Simulation summary

We ran r2SCAN on CuSc2Si (P21/m, no. 11) and found that its energy above hull (E_hull) is 36 meV/atom, its cohesion energy is 4.73 eV atom⁻¹, its electronic DOS g(E_F) is 0.61 per eV per atom, its unenhanced Sommerfeld coefficient γ is 5.72 mJ/(mol K²) and its ρ_calc is 4.17 g/cm³.